Simulation summary

- NaTlNiF6 [P-31c]: r2SCAN+U incompressibility 43 GPa
- SrLu3AlSiO9 [P21/c]: r2SCAN meta-GGA incompressibility 125 GPa
- Sc4AgZnAl2 [R-3m]: r2SCAN meta-GGA incompressibility 83 GPa
- inverse Heusler Mn2CoSi: r2SCAN meta-GGA incompressibility 168 GPa
- BaEr2Se4 [Pnma]: r2SCAN+rVV10 incompressibility 60 GPa
- Ti2Co3Al [P4/mmm]: DFT (PBEsol) incompressibility 180 GPa
- CaNi4Au8 [I4/mmm]: r2SCAN meta-GGA incompressibility 117 GPa
- CaAg2S2 [I41/amd]: r2SCAN+rVV10 incompressibility 54 GPa
- SrCu2Sb2 [C2/m]: r2SCAN meta-GGA incompressibility 64 GPa
- Hf2NiGa3 [Cm]: r2SCAN meta-GGA incompressibility 141 GPa
- Ti2RuRh [P4/mmm]: r2SCAN meta-GGA incompressibility 218 GPa
- Ni2O(SO4) [I41/amd]: r2SCAN+U incompressibility 142 GPa
- Ti5FeRu4 [P4/mmm]: r2SCAN meta-GGA incompressibility 212 GPa
- NaC6 [Pmmm]: r2SCAN meta-GGA incompressibility 119 GPa
- Ca3Zn2Si2 [C2/m]: r2SCAN meta-GGA incompressibility 48 GPa
- SrIn5 [F-43m]: PET-OMAD-S (machine-learned potential) incompressibility 39 GPa
- SrIrGa4 [Pmma]: r2SCAN meta-GGA incompressibility 72 GPa
- LaScSe3 [Pnma]: r2SCAN meta-GGA incompressibility 65 GPa
- NpFe2Ge2 [C2/m]: r2SCAN meta-GGA incompressibility 101 GPa
- MgHg2Te3 [Cmc21]: CAM-B3LYP incompressibility 41 GPa
- Fe15Pd [Pm-3m]: r2SCAN meta-GGA incompressibility 181 GPa
- ZrAgIn [P-6m2]: r2SCAN meta-GGA incompressibility 102 GPa
- NdBe13 [Fm-3c]: r2SCAN meta-GGA incompressibility 111 GPa
- Ru3IrGa4 [Im-3m]: DFT (PBEsol) incompressibility 233 GPa